Simulation summary

HSE06 run on Na2TiF6 (P321), (11-20) surface, Na termination above Na2F4, from the bulk band edges finished: surface ionization potential (IP) = 9.65 eV